First-principles data

At the HSE06 level, orthorhombic Pt3Ge2 (space group Cmcm) shows a cell volume V of 320.7 Å³, a number of formula units Z of 4 and a volume per atom of 16.03 Å³. At the LDA level, monoclinic Sn3Si5 (space group C2/c) shows a cell volume V of 769.8 Å³ and a number of formula units Z of 4. According to r2SCAN, NaLi2Rh3S6 (space group R-3) has a cell volume V (hexagonal axes) of 595.5 Å³ and a number of formula units Z of 3. At the HSE06 level, triclinic GaAl2Zn3Au3Ti3 (space group P-1) shows a cell volume V (Z = 2) of 377.6 Å³ and a volume per atom of 15.73 Å³. According to r2SCAN, trigonal Be7H12F2 (space group P3_2) has a cell volume V of 521.6 Å³, a number of formula units Z of 3 and a volume per atom of 8.280 Å³. At the PET-OMat-S (machine-learned potential) level, trigonal ZrCu2P2 (space group P-3m1) shows a cell volume V of 77.92 Å³ and a number of formula units Z of 1. According to LDA, beta-antimony(III) telluride (space group C2/m) has a cell volume V (20 atoms) of 621.7 Å³. At the Tersoff (force field) level, rhombohedral SiGe (space group R-3m) shows a cell volume V (hexagonal axes) of 255.2 Å³ and a number of atoms in the cell of 12. At the SevenNet-l3i5 (machine-learned potential) level, triclinic Al3Ga3AsP5 (space group P1) shows a cell volume V of 254.7 Å³, a number of formula units Z of 1 and a volume per atom of 21.23 Å³. According to r2SCAN, KGaO2 (space group I-42d) has a cell volume V of 241.1 Å³ and a number of formula units Z of 4. According to MS0, tetragonal BiZn2Pb2SbF2 (space group P4mm) has a cell volume V (8 atoms) of 174.7 Å³. At the r2SCAN level, hexagonal AlIn2N3 (space group P6_3mc) shows a cell volume V (Z = 2) of 165.9 Å³ and a volume per atom of 13.82 Å³. According to r2SCAN, rhombohedral Al32Co15Zr12 (space group R-3m) has a cell volume V (hexagonal axes) of 2611 Å³ and a number of atoms in the cell of 177. According to r2SCAN, orthorhombic Ga5Cu6Y3 (space group Immm) has a cell volume V of 460.9 Å³ and a number of atoms in the cell of 28. At the r2SCAN level, OsReO6 (space group P4/mmm) shows a cell volume V of 104.6 Å³ and a number of atoms in the cell of 8. According to r2SCAN, rhombohedral LiVO3 (lithium metavanadate) (space group R3c) has a cell volume V (hexagonal axes) of 283.2 Å³ and a number of formula units Z of 6.